DFT results

Compound; Symmetry; Case; Theory; Remark; Result
MgZr5; Cm; -; r²SCAN; -; formation energy 0.0 eV/atom
AgBiSBr2; Cmcm; -; r2SCAN+rVV10; -; "quadrupole coupling size (Br) 88.1 MHz; highest NQR line (Br) 46.1 MHz"
MgNiGe2O6; C2/c; calculated at 600 K; r2SCAN+U; -; "median free path (heat carriers) 24 nm; median speed (heat carriers) 3.2 km/s; median lifetime (heat carriers) 6.8 ps"
Ce2ThO6; Immm; -; HSE06; -; calculated band gap 3.5 eV
FeAlO3; R-3; -; r2SCAN+U; -; formation energy -2.5 eV/atom
BaSi6ON8; Imm2; vacant barium site (Va_{Ba}); r2SCAN with HSE06 band edges; -; emission width at 300 K (electron capture at charge -1) 0.70 eV
Sc2InN; P63/mmc; -; r²SCAN; -; bulk modulus 108 GPa
Ba4ZnTiTa2O12; I41/amd; -; HSE06; -; calculated band gap 3.8 eV
AgTi4(PO4)6; P-1; (001) face, terminated by Ti (out of TiO2) over 2 O (out of TiO2) and O; r²SCAN; -; outer atoms move out from slab middle (Ti) -1.67 Å
Y3Te2S2; C2/m; (001) face, t_film = 21.5 Å; r²SCAN; -; surface energy 0.4 J/m2
Cd4TeSe3; P-43m; hydrogen at an interstitial site (H_{i}); DD-RSH-CAM; -; "transition level above valence band (+1/-1) 1.68 eV; transition level below conduction band (+1/-1) 0.16 eV"
LiBeP; P4/nmm; V on Li's site; r2SCAN with HSE06 band edges; -; "transition level above valence band (+1/0) 1.14 eV; transition level below conduction band (+1/0) 0.63 eV"
RbSb; P21/c; -; r2SCAN with spin–orbit coupling; -; "valence spin splitting 0.00 meV; valence spin splitting coefficient α 0.00 eV Å; conduction spin splitting 0.00 meV; conduction spin splitting coefficient α 0.00 eV Å"
BiN2F5; Immm; -; r2SCAN+D3(BJ); -; lowest optical phonon at the zone centre (negative if imaginary) 45.35 cm⁻¹
Y2Ag3SnTe6; C2/m; -; r2SCAN+rVV10; -; resistivity times mean free path along worst axis 127 ×10⁻¹⁶ Ω m²
K2PaNpTe4; P2/m; -; r2SCAN+rVV10; -; calculated whole band gap of the insulating spin 2.05 eV
YCuS2; P21/c; neutral H interstitial, 32-atom cell; PBEsol; -; "calculated widest gap near the Fermi level 0.973 eV; calculated gap between filled and empty levels 0.000 eV"
Ta3VRh4; I4/mmm; -; LDA; -; formation energy -0.4 eV/atom
Ba3Ta2VO9; P-3m1; calculated at 600 K; r2SCAN+U; -; "lattice thermal conductivity (a) 3.9 W/(m K); lattice thermal conductivity (b) 3.9 W/(m K); lattice thermal conductivity (c) 3.3 W/(m K)"
BaIrSb2; Cmcm; -; r2SCAN+rVV10; -; "reflectance (450 nm) 44 %; reflectance (550 nm) 44 %; reflectance (633 nm) 42 %; reflectance (650 nm) 42 %"
NaBiZr2O6; R3; -; PBEsol; -; static dielectric constant 34
InAlSbAs; Pmm2; -; PBEsol; -; volume 28 Å³/atom
Nb4W3Mo2; P-3m1; -; r2SCAN+SOC; doubtful: it includes the strain energy of another functional's geometry; formation energy -0.1 eV/atom
Ir0.254Al0.746; Fm-3m; substitutionally disordered alloy; r²SCAN; -; volume 15 Å³/atom